Simulation summary

Cs2Te [Pnma], conduction electrons; r2SCAN+SOC; largest ratio of power factor to scattering time at 300 K: 3.2 ×10¹⁰ W/(m K² s); largest ratio of power factor to scattering time at 600 K: 9.9 ×10¹⁰ W/(m K² s); largest ratio of power factor to scattering time at 900 K: 17 ×10¹⁰ W/(m K² s)
K3TaS4 [Pnma]; r2SCAN+rVV10; average Bader volume of K: 21.9 Å^3; average Bader volume of Ta: 14.6 Å^3; average Bader volume of S: 37.2 Å^3